First-principles data

Q: What does r2SCAN+U give for potassium chromite in R3̄m?
A: The unit-cell volume (hexagonal axes) is 144.0 Å³ and the number of atoms in the cell is 12.

Task: estimate the r2SCAN result for AuCu3-type ScIn₃ in Pm3̄m.
Answer: unit cell volume (4 atoms) 90.68 Å³

Task: estimate the SG4 result for Hg1 Se4 Si1 Tl2 in I4̄2m.
Answer: unit cell volume (16 atoms) 415.5 Å³

Q: What does PBEsol give for Ba1 O3 Zn2 in Immm?
A: The unit cell volume (12 atoms) is 156.9 Å³.